DFT results

At the r2SCAN level, MnFeZn2 (P4mm) shows a d_NN(Fe–Fe) of 2.63 Å, a d_NN(Mn–Mn) of 2.63 Å and a d_NN(Zn–Zn) of 2.63 Å.
At the r2SCAN level, Sc6GaSi2 (Immm) shows a d_NN(Si–Si) of 2.35 Å, a closest Sc–Si contact distance of 2.65 Å and a closest Sc–Ga contact distance of 2.89 Å.
At the r2SCAN level, Nb2BAs (P6_3/mmc) shows a closest Nb–B contact distance of 2.30 Å and a closest Nb–As contact distance of 2.65 Å.
According to r2SCAN, ZrAu4Ga2 (R-3m) has a closest Au–Ga contact distance of 2.60 Å and a closest Zr–Au contact distance of 2.90 Å.
At the r2SCAN level, U2AsON (P3m1) shows a closest U–N contact distance of 2.26 Å, a closest U–O contact distance of 2.32 Å and a closest U–As contact distance of 2.96 Å.
At the r²SCAN+U+rVV10 level, PbMn5Cl12 (C2/m) shows a closest Mn–Cl contact distance of 2.54 Å and a closest Pb–Cl contact distance of 2.85 Å.
According to r2SCAN, AgPt2S4 (Fd-3m) has a closest Pt–S contact distance of 2.42 Å and a closest Ag–S contact distance of 2.50 Å.
According to r2SCAN, YSc3Ru2 (P4/mmm) has a closest Sc–Ru contact distance of 2.71 Å and a d_NN(Y–Y) of 3.25 Å.
At the r2SCAN level, Fe2IrPd (P4/mmm) shows a closest Fe–Ir contact distance of 2.59 Å and a closest Fe–Pd contact distance of 2.67 Å.
At the r²SCAN+U+rVV10 level, MnSn2Cl6 (P42/mnm) shows a closest Mn–Cl contact distance of 2.54 Å and a closest Sn–Cl contact distance of 2.81 Å.
According to r2SCAN, Ti3Sn (Cmcm) has a d_NN(Ti–Ti) of 2.71 Å and a closest Ti–Sn contact distance of 2.86 Å.
At the r²SCAN+rVV10 level, ZnInAsSe (R3m) shows a closest Zn–As contact distance of 2.42 Å, a closest Zn–Se contact distance of 2.53 Å and a closest In–As contact distance of 2.57 Å.